Computed values

With r2SCAN+rVV10, we obtain for Ba5P8 in C2/m a m*_DOS (electrons) of 0.85 m_0, an electron effective density of states (Nc) at room temperature of 2e+19 cm^-3, an energy separation between the two lowest conduction bands of 0.29 eV, a hole mass of 0.88 m_0, a hole DOS effective mass of 1.6 m_0 and a valence band effective density of states Nv at room temperature of 5.3e+19 cm^-3.
With r²SCAN, we obtain for K3GaF6 in P21/c a m*_DOS (electrons) of 0.56 m_0, an electron effective density of states (Nc) at room temperature of 1.1e+19 cm^-3, an energy separation between the two lowest conduction bands of 1.68 eV, a hole mass of 42 m_0, a hole DOS effective mass of 28 m_0 and a valence band effective density of states Nv at room temperature of 3.8e+21 cm^-3.
Calculations on Na3La2PuTe6 in C2/m with r2SCAN+rVV10 yield a m*_DOS (electrons) of 15 m_0, an electron effective density of states (Nc) at room temperature of 1.5e+21 cm^-3, an energy offset of the next same-spin conduction band of 0.00 eV, a hole mass of 49 m_0, a hole DOS effective mass of 12 m_0 and a valence band effective density of states Nv at room temperature of 1e+21 cm^-3.
With r²SCAN, we obtain for PaUO5 in C2/c a m*_DOS (electrons) of 4.8 m_0, an electron effective density of states (Nc) at room temperature of 2.6e+20 cm^-3, an energy offset of the next same-spin conduction band of 0.06 eV, a hole DOS effective mass of 39 m_0, a valence band effective density of states Nv at room temperature of 6.2e+21 cm^-3 and a splitting between the top valence band and the next same-spin band of 0.00 eV.
Calculations on C8H12O2 in P-1 with r2SCAN+rVV10 yield a m*_DOS (electrons) of 11 m_0, an electron effective density of states (Nc) at room temperature of 8.9e+20 cm^-3, an energy separation between the two lowest conduction bands of 0.42 eV, a hole mass of 11 m_0, a hole DOS effective mass of 11 m_0 and a valence band effective density of states Nv at room temperature of 9.7e+20 cm^-3.
With r²SCAN, we obtain for Rb3Ca2HgF9 in P-3m1 a m*_DOS (electrons) of 1.0 m_0, an electron effective density of states (Nc) at room temperature of 2.6e+19 cm^-3, an energy separation between the two lowest conduction bands of 2.99 eV, a hole mass of 14 m_0, a hole DOS effective mass of 25 m_0 and a valence band effective density of states Nv at room temperature of 3.1e+21 cm^-3.
With r2SCAN+rVV10, we obtain for FrAuBr2Cl in I4/mmm a m*_DOS (electrons) of 1.5 m_0, an electron effective density of states (Nc) at room temperature of 4.6e+19 cm^-3, an energy separation between the two lowest conduction bands of 2.71 eV, a hole mass of 0.19 m_0, a hole DOS effective mass of 0.83 m_0 and a valence band effective density of states Nv at room temperature of 1.9e+19 cm^-3.
With r²SCAN, we obtain for cubic potassium hexafluorosilicate in Fm-3m a m*_DOS (electrons) of 0.57 m_0, an electron effective density of states (Nc) at room temperature of 1.1e+19 cm^-3, an energy separation between the two lowest conduction bands of 2.58 eV, a hole mass of 9.7 m_0, a hole DOS effective mass of 25 m_0 and a valence band effective density of states Nv at room temperature of 3.1e+21 cm^-3.